We ran r²SCAN on O8PrS2Tl in R-3, no. 148 and found that its DOS effective mass m$_d$* of the conduction band is 2.5 m₀, its N$_C$ (300 K) is 1e+20 per cm³, its energy separation to the next conduction band is 0.17 eV, its hole eff. mass is 7.3 m₀, its density-of-states mass m$_d$* for holes is 19 m₀ and its effective density of states in the valence band at 300 K is 2e+21 per cm³.
We ran r2SCAN+U+rVV10 on tetragonal Br$_6$Cs$_2$FeHg in I4/mmm and found that its DOS effective mass m$_d$* of the conduction band is 0.46 m₀, its N$_C$ (300 K) is 7.8e+18 per cm³, its energy offset of the next same-spin conduction band is 3.38 eV, its ΔE from CBM to opposite-spin CBM is 0.33 eV, its hole eff. mass is 0.81 m₀ and its density-of-states mass m$_d$* for holes is 1.8 m₀.
We ran r2SCAN+rVV10 on monoclinic Br$_9$Rb$_3$Sb$_2$ in P2$_1$/c and found that its DOS effective mass m$_d$* of the conduction band is 2.0 m₀, its N$_C$ (300 K) is 6.9e+19 per cm³, its energy separation to the next conduction band is 0.01 eV, its hole eff. mass is 1.2 m₀, its density-of-states mass m$_d$* for holes is 1.5 m₀ and its effective density of states in the valence band at 300 K is 4.6e+19 per cm³.
When hexagonal tripotassium phosphide in P6$_3$/mmc is calculated with r2SCAN+rVV10, the DOS effective mass m$_d$* of the conduction band is 0.19 m₀, the N$_C$ (300 K) is 2.1e+18 per cm³, the energy separation to the next conduction band is 2.29 eV, the hole eff. mass is 3.9 m₀, the density-of-states mass m$_d$* for holes is 11 m₀ and the effective density of states in the valence band at 300 K is 9.2e+20 per cm³.
We ran r²SCAN on Rb2HfO3 in Cmcm and found that its DOS effective mass m$_d$* of the conduction band is 0.44 m₀, its N$_C$ (300 K) is 7.3e+18 per cm³, its energy separation to the next conduction band is 1.29 eV, its hole eff. mass is 2.3 m₀, its density-of-states mass m$_d$* for holes is 3.8 m₀ and its effective density of states in the valence band at 300 K is 1.8e+20 per cm³.
When monoclinic Na$_3$SbSc$_2$Se$_6$ in C2/m is calculated with r²SCAN, the DOS effective mass m$_d$* of the conduction band is 2.2 m₀, the N$_C$ (300 K) is 8.3e+19 per cm³, the energy separation to the next conduction band is 0.05 eV, the hole eff. mass is 1.1 m₀, the density-of-states mass m$_d$* for holes is 4.1 m₀ and the effective density of states in the valence band at 300 K is 2.1e+20 per cm³.
When monoclinic Be$_2$Cs$_2$PbSe$_4$ in C2/m is calculated with r2SCAN+rVV10, the DOS effective mass m$_d$* of the conduction band is 0.68 m₀, the N$_C$ (300 K) is 1.4e+19 per cm³, the energy separation to the next conduction band is 1.06 eV, the hole eff. mass is 1.1 m₀, the density-of-states mass m$_d$* for holes is 2.2 m₀ and the effective density of states in the valence band at 300 K is 8.3e+19 per cm³.
We ran r2SCAN+U on monoclinic Cr$_2$F$_6$In in C2 and found that its DOS effective mass m$_d$* of the conduction band is 8.5 m₀, its N$_C$ (300 K) is 6.2e+20 per cm³, its energy offset of the next same-spin conduction band is 0.07 eV, its density-of-states mass m$_d$* for holes is 29 m₀, its effective density of states in the valence band at 300 K is 3.9e+21 per cm³ and its energy separation to the next valence band of the same spin is 0.91 eV.